{"formula": "SrO2", "sg": "Cmcm, no. 63", "xc": "DFT-LDA", "volume of the conventional unit cell (Z = 4) [Å³]": 198.4}
{"formula": "Al4CuPt", "sg": "I422, no. 97", "xc": "EAM (force field)", "volume of the conventional unit cell (12 atoms) [Å³]": 194.3}
{"formula": "VOF", "sg": "P41212, no. 92", "xc": "HSE06 hybrid DFT", "volume of the conventional unit cell [Å³]": 131.4, "number of atoms in the cell": 12}
{"formula": "Sr14Ni7O27", "sg": "Immm", "xc": "r2SCAN meta-GGA", "volume of the conventional unit cell (96 atoms) [Å³]": 1241}